tetragonal Sr2MoWO8 (space group I-4); WC (remark: doubtful: it includes the strain energy of another functional's geometry); alloy formation enthalpy from the I41/a parent compounds SrWO4 and SrMoO4 0.187 meV atom⁻¹